## La₂₁Mn₈C₁₂Bi₇ (space group Fm3̄m, cubic), (110) slab, outermost layer 2 Bi, subsurface 2 La and 4 La
r2SCAN results
mean in-plane tensile surface stress: 0.8 N/m

## NbCoAs (space group Pnma, orthorhombic), (100) slab, outermost layer Nb, subsurface Co
r2SCAN results
mean in-plane tensile surface stress: -0.6 N/m

## strontium disulfide (space group I4/mcm, tetragonal), (112) slab, outermost layer a half layer of Sr₂S₂, subsurface S
r2SCAN results
mean in-plane tensile surface stress: 0.9 N/m

## GdCuAs₂ (space group P4/nmm, tetragonal), (100) slab, outermost layer GdCuAs₂, subsurface GdCuAs₂
r2SCAN results
mean in-plane tensile surface stress: 0.1 N/m